Compound, Symmetry, Theory, Result
Ag4SF2, "P2/m, #10", r²SCAN, convex hull distance ΔE_hull 85 meV/atom; cohesive energy (E_coh) 2.97 eV per atom; electronic DOS g(E_F) 0.20 per eV per atom; bare Sommerfeld coefficient 3.29 mJ/(mol K²); volumetric mass density 6.74 g/cm3
Ti4Sn2CN, P-3m1, r²SCAN, convex hull distance ΔE_hull 5 meV/atom; cohesive energy (E_coh) 5.69 eV per atom; electronic DOS g(E_F) 0.58 per eV per atom; bare Sommerfeld coefficient 10.88 mJ/(mol K²); volumetric mass density 6.44 g/cm3; heat of formation with spin-orbit effects included -0.980 eV per atom